Formula  Symmetry  Functional  Result
AuAgRhBa₆  P-31c  r2SCAN  Au 5d orbital occupancy per atom 9.8; centre of gravity of the occupied Au 5d states with respect to the Fermi energy -4.84 eV
AlAg₃Y  P2₁/m  r2SCAN  Y 4d orbital occupancy per atom 2.1; centre of gravity of the occupied Y 4d states with respect to the Fermi energy -2.28 eV; Ag 4d orbital occupancy per atom 9.8; centre of gravity of the occupied Ag 4d states with respect to the Fermi energy -5.38 eV; Al 3p orbital occupancy per atom 2.6; centre of gravity of the occupied Al 3p states with respect to the Fermi energy -3.09 eV
Cu₃K₂Ge₅O₁₄  P-1  r2SCAN+U  K 3p orbital occupancy per atom 6.0; occupied K 3p band center relative to the valence band maximum -12.50 eV; Cu 3d orbital occupancy per atom 9.2; occupied Cu 3d band center relative to the valence band maximum -3.24 eV; Ge 4s orbital occupancy per atom 0.6; occupied Ge 4s band center relative to the valence band maximum -8.21 eV
Tl3CeBr2Cl6  P2/m  r2SCAN+rVV10  Br 4p orbital occupancy per atom 5.3; occupied Br 4p band center relative to the valence band maximum -1.71 eV; Cl 3p orbital occupancy per atom 5.3; occupied Cl 3p band center relative to the valence band maximum -2.50 eV
AlPtPdLa  P-6m2  r2SCAN  Pt 5d orbital occupancy per atom 9.0; centre of gravity of the occupied Pt 5d states with respect to the Fermi energy -3.66 eV; Al 3p orbital occupancy per atom 2.1; centre of gravity of the occupied Al 3p states with respect to the Fermi energy -3.24 eV
Hf₃Si₂  P4/mbm  r2SCAN  Hf 5d orbital occupancy per atom 3.2; centre of gravity of the occupied Hf 5d states with respect to the Fermi energy -2.02 eV; Si 3p orbital occupancy per atom 3.0; centre of gravity of the occupied Si 3p states with respect to the Fermi energy -3.30 eV
Mn₅WP₆O₂₄  P1  r2SCAN+U  Mn 3d orbital occupancy per atom 5.0; occupied Mn 3d band center relative to the valence band maximum -3.41 eV; W 5d orbital occupancy per atom 3.0; occupied W 5d band center relative to the valence band maximum -7.28 eV; P 3p orbital occupancy per atom 1.0; occupied P 3p band center relative to the valence band maximum -6.58 eV
La6NiAl2  P-62m  r2SCAN  La 5d orbital occupancy per atom 2.3; centre of gravity of the occupied La 5d states with respect to the Fermi energy -1.26 eV; La 4f orbital occupancy per atom 0.1; centre of gravity of the occupied La 4f states with respect to the Fermi energy -0.96 eV; Ni 3d orbital occupancy per atom 8.8; centre of gravity of the occupied Ni 3d states with respect to the Fermi energy -2.13 eV
NaBa2OsO6  Fm-3m  r2SCAN  Ba 5p orbital occupancy per atom 5.9; centre of gravity of the occupied Ba 5p states with respect to the Fermi energy -12.24 eV; Os 5d orbital occupancy per atom 4.7; centre of gravity of the occupied Os 5d states with respect to the Fermi energy -6.53 eV; O 2p orbital occupancy per atom 5.0; centre of gravity of the occupied O 2p states with respect to the Fermi energy -3.51 eV
AlAg₄Li₄  I4/mmm  r2SCAN  Ag 4d orbital occupancy per atom 9.9; centre of gravity of the occupied Ag 4d states with respect to the Fermi energy -5.08 eV; Al 3p orbital occupancy per atom 3.0; centre of gravity of the occupied Al 3p states with respect to the Fermi energy -2.20 eV
Zr9Mo4Fe  P63/mmc  r2SCAN  Zr 4d orbital occupancy per atom 3.0; centre of gravity of the occupied Zr 4d states with respect to the Fermi energy -1.57 eV; Mo 4d orbital occupancy per atom 5.3; centre of gravity of the occupied Mo 4d states with respect to the Fermi energy -2.05 eV; Fe 3d orbital occupancy per atom 6.9; centre of gravity of the occupied Fe 3d states with respect to the Fermi energy -1.87 eV
LaMn2Ni3  P6/mmm  r2SCAN  Ni 3d orbital occupancy per atom 8.8; centre of gravity of the occupied Ni 3d states with respect to the Fermi energy -2.05 eV
CuTc₂U  P4/mmm  r2SCAN  Cu 3d orbital occupancy per atom 9.6; centre of gravity of the occupied Cu 3d states with respect to the Fermi energy -3.40 eV
FeOTe  Cmmm  r2SCAN  Te 5p orbital occupancy per atom 4.0; centre of gravity of the occupied Te 5p states with respect to the Fermi energy -3.47 eV
Hg3CrO4S2  P21/c  r2SCAN  S 3p orbital occupancy per atom 4.8; occupied S 3p band center relative to the valence band maximum -2.48 eV
YTaP₂O₁₂S  Cc  r2SCAN  S 3p orbital occupancy per atom 1.2; occupied S 3p band center relative to the valence band maximum -6.99 eV; O 2p orbital occupancy per atom 4.9; occupied O 2p band center relative to the valence band maximum -3.17 eV
Pd₃SbP  P2₁/c  r2SCAN  P 3p orbital occupancy per atom 3.5; centre of gravity of the occupied P 3p states with respect to the Fermi energy -5.18 eV
Zr3Mn2Ni  P4/mmm  r2SCAN  Zr 4d orbital occupancy per atom 3.3; centre of gravity of the occupied Zr 4d states with respect to the Fermi energy -1.82 eV; Mn 3d orbital occupancy per atom 5.6; centre of gravity of the occupied Mn 3d states with respect to the Fermi energy -2.48 eV; Ni 3d orbital occupancy per atom 8.8; centre of gravity of the occupied Ni 3d states with respect to the Fermi energy -2.25 eV
C₁₃H₁₃N₃O₂  P2₁  r2SCAN+rVV10  N 2p orbital occupancy per atom 3.0; occupied N 2p band center relative to the valence band maximum -5.30 eV
Pu₂LiNaSe₄  Cmcm  r2SCAN+rVV10  Pu 6d orbital occupancy per atom 2.1; Pu 5f orbital occupancy per atom 5.3; occupied Pu 5f band center relative to the valence band maximum -0.59 eV; Se 4p orbital occupancy per atom 4.7; occupied Se 4p band center relative to the valence band maximum -2.35 eV
VK₂RbO₄  I-42m  r2SCAN  Rb 4p orbital occupancy per atom 6.0; occupied Rb 4p band center relative to the valence band maximum -9.69 eV; K 3p orbital occupancy per atom 6.0; occupied K 3p band center relative to the valence band maximum -11.68 eV; V 3d orbital occupancy per atom 3.0; occupied V 3d band center relative to the valence band maximum -2.38 eV
AgY₂Ge  Amm2  r2SCAN  Y 4d orbital occupancy per atom 2.0; centre of gravity of the occupied Y 4d states with respect to the Fermi energy -2.03 eV; Ag 4d orbital occupancy per atom 9.7; centre of gravity of the occupied Ag 4d states with respect to the Fermi energy -5.48 eV; Ge 4s orbital occupancy per atom 1.4; centre of gravity of the occupied Ge 4s states with respect to the Fermi energy -8.54 eV
PbAt₄O₁₂  P-1  r2SCAN  Pb 6s orbital occupancy per atom 0.9; occupied Pb 6s band center relative to the valence band maximum -7.18 eV; Pb 6p orbital occupancy per atom 0.8; occupied Pb 6p band center relative to the valence band maximum -3.78 eV; At 6p orbital occupancy per atom 2.0; occupied At 6p band center relative to the valence band maximum -4.85 eV
La2Pt3Al4Ge  P-4m2  r2SCAN  La 5d orbital occupancy per atom 2.1; centre of gravity of the occupied La 5d states with respect to the Fermi energy -2.51 eV; La 4f orbital occupancy per atom 0.2; centre of gravity of the occupied La 4f states with respect to the Fermi energy -2.00 eV; Pt 5d orbital occupancy per atom 9.0; centre of gravity of the occupied Pt 5d states with respect to the Fermi energy -3.69 eV
PuRb₂As₂O₆  P-3m1  r2SCAN+U  As 4s orbital occupancy per atom 1.2; occupied As 4s band center relative to the valence band maximum -7.22 eV; As 4p orbital occupancy per atom 1.8; occupied As 4p band center relative to the valence band maximum -3.76 eV; O 2p orbital occupancy per atom 4.9; occupied O 2p band center relative to the valence band maximum -2.77 eV
InLaSr₂Se₄  P2/m  r2SCAN+rVV10  Se 4p orbital occupancy per atom 5.0; occupied Se 4p band center relative to the valence band maximum -3.12 eV
SrAg2As2  I4/mmm  r2SCAN  Ag 4d orbital occupancy per atom 9.8; centre of gravity of the occupied Ag 4d states with respect to the Fermi energy -5.18 eV; As 4s orbital occupancy per atom 1.8; centre of gravity of the occupied As 4s states with respect to the Fermi energy -11.38 eV; As 4p orbital occupancy per atom 4.2; centre of gravity of the occupied As 4p states with respect to the Fermi energy -3.47 eV
Au2Ga2Sn  P63/mmc  r2SCAN  Sn 5s orbital occupancy per atom 1.6; centre of gravity of the occupied Sn 5s states with respect to the Fermi energy -7.19 eV; Sn 5p orbital occupancy per atom 2.6; centre of gravity of the occupied Sn 5p states with respect to the Fermi energy -3.63 eV
AcLaK₂S₄  P2/m  r2SCAN+rVV10  K 3p orbital occupancy per atom 6.0; occupied K 3p band center relative to the valence band maximum -12.34 eV; La 5d orbital occupancy per atom 1.7; La 4f orbital occupancy per atom 0.2; occupied La 4f band center relative to the valence band maximum -0.48 eV; Ac 6d orbital occupancy per atom 1.8
KFr₃H₄  Cmmm  r2SCAN+rVV10  K 3p orbital occupancy per atom 6.0; occupied K 3p band center relative to the valence band maximum -13.84 eV; H 1s orbital occupancy per atom 1.6; occupied H 1s band center relative to the valence band maximum -0.84 eV
Ru₂LaSiAs  I4mm  r2SCAN  La 5d orbital occupancy per atom 2.1; centre of gravity of the occupied La 5d states with respect to the Fermi energy -2.89 eV; La 4f orbital occupancy per atom 0.2; centre of gravity of the occupied La 4f states with respect to the Fermi energy -2.06 eV; Ru 4d orbital occupancy per atom 7.4; centre of gravity of the occupied Ru 4d states with respect to the Fermi energy -2.61 eV
PbBa₂  Pnma  r2SCAN  Ba 5p orbital occupancy per atom 6.0; occupied Ba 5p band center relative to the valence band maximum -14.29 eV; Pb 6s orbital occupancy per atom 1.8; occupied Pb 6s band center relative to the valence band maximum -7.72 eV; Pb 6p orbital occupancy per atom 4.4; occupied Pb 6p band center relative to the valence band maximum -0.89 eV